Calculated properties

Calculations on the neutral Ba vacancy (V(Ba)) (site 2 of 2) in Ba2SrPbSe4 (P2/m, no. 10) (32-site supercell) with r²SCAN yield a mean radial shift ⟨Δr⟩ of the defect's first neighbours (negative if inward) of 0.072 angstrom and a maximum host-atom displacement of 0.165 angstrom. Calculations on T′-phase Nd2CuO4 (600 K) with r²SCAN yield a κ_ph ∥ a of 4.4 W m-1 K-1, a lattice contribution to the b-axis thermal conductivity of 4.4 W m-1 K-1 and a lattice part of the thermal conductivity along c of 2.2 W m-1 K-1. With r2SCAN+rVV10, we obtain for BaTe3 (Pmma, no. 51) an EFG tensor eigenvalue V_zz for Ba of -2.85 ×10²¹ V/m², an asymmetry parameter of the electric field gradient at Ba of 0.03, a size of the Ba NMR quadrupolar coupling C_Q of 16.3 MHz and a Ba NQR frequency ν_NQR (highest line) of 8.14 MHz. Calculations on the (010) surface plane of arsenopyrite-type FeAsSe (11.6 Å thin film) with HSE06 (remark: doubtful: it includes the strain energy of another functional's geometry) yield a surface energy γ of 1.13 J/m². Calculations on Ca substituting for Y in cubic Laves phase YCo2 (Fd-3m) (1 in 8) with PBEsol+DMFT yield a largest screened d-shell local moment in the paramagnetic phase of 0.469 Bohr magnetons and a maximum instantaneous local moment of a d shell of 1.527 Bohr magnetons. With r²SCAN, we obtain for Sr2RhHfO6 (Fm-3m, no. 225) a Sr 4d partial density of states at the Fermi level per eV per Sr atom of 0.046, a Rh 4d partial density of states at the Fermi level per eV per Rh atom of 1.79, a Hf 5d partial density of states at the Fermi level per eV per Hf atom of 0.023 and an O 2p partial density of states at the Fermi level per eV per O atom of 0.22. Calculations on Pd3CuGa2 (Ibam, no. 72) with r²SCAN yield a density of states at the Fermi energy of 0.27 per eV per atom. Calculations on RhNiZnGa (F-43m, no. 216) with PBEsol+DMFT yield a calculated energy band gap of 0.00 eV.